First-principles data

* tetragonal Sc2ZrPdO (P4/mmm): DFT (r2SCAN) 3d orbital population per Sc atom (occupied states) 1.8, occupied Sc 3d band center relative to the Fermi level -1.83 eV, 4d orbital population per Zr atom (occupied states) 3.0, occupied Zr 4d band center relative to the Fermi level -1.80 eV, 4d orbital population per Pd atom (occupied states) 9.2, occupied Pd 4d band center relative to the Fermi level -3.14 eV
* orthorhombic Nb2Rh5Ga (Pbam): DFT (r2SCAN) 4d orbital population per Nb atom (occupied states) 3.9, occupied Nb 4d band center relative to the Fermi level -3.81 eV, 4d orbital population per Rh atom (occupied states) 8.3, occupied Rh 4d band center relative to the Fermi level -3.31 eV, 4s orbital population per Ga atom (occupied states) 1.1, occupied Ga 4s band center relative to the Fermi level -7.95 eV
* orthorhombic ZrPtIn2 (Cmcm): DFT (r2SCAN) 5p orbital population per In atom (occupied states) 2.3, occupied In 5p band center relative to the Fermi level -3.68 eV
* tetragonal Cs2ReBr5Cl (I4mm): r²SCAN+rVV10 3p orbital population per Cl atom (occupied states) 5.5, occupied Cl 3p band center relative to the valence band maximum -2.74 eV
* hexagonal ordered Rb2.5Li0.5Bi (P63/mmc): r²SCAN+rVV10 4p orbital population per Rb atom (occupied states) 6.0, occupied Rb 4p band center relative to the valence band maximum -12.25 eV, 6s orbital population per Bi atom (occupied states) 1.8, occupied Bi 6s band center relative to the valence band maximum -9.11 eV, 6p orbital population per Bi atom (occupied states) 4.7, occupied Bi 6p band center relative to the valence band maximum -0.49 eV
* NiMnSnSe3 (P21/m): r²SCAN+rVV10 3d orbital population per Ni atom (occupied states) 8.8, occupied Ni 3d band center relative to the Fermi level -2.01 eV, 3d orbital population per Mn atom (occupied states) 5.3, occupied Mn 3d band center relative to the Fermi level -3.39 eV, 5s orbital population per Sn atom (occupied states) 1.7, occupied Sn 5s band center relative to the Fermi level -6.52 eV
* tetragonal LaYCu2O2S2 (P4mm): DFT (r2SCAN) 5d orbital population per La atom (occupied states) 1.3, occupied La 5d band center relative to the valence band maximum -4.07 eV, 4f orbital population per La atom (occupied states) 0.2, occupied La 4f band center relative to the valence band maximum -3.02 eV, 4d orbital population per Y atom (occupied states) 1.3, occupied Y 4d band center relative to the valence band maximum -4.07 eV
* ScCoRuSi (F-43m): DFT (r2SCAN) 3d orbital population per Sc atom (occupied states) 2.0, occupied Sc 3d band center relative to the Fermi level -2.99 eV, 3d orbital population per Co atom (occupied states) 8.0, occupied Co 3d band center relative to the Fermi level -2.11 eV, 4d orbital population per Ru atom (occupied states) 7.6, occupied Ru 4d band center relative to the Fermi level -2.94 eV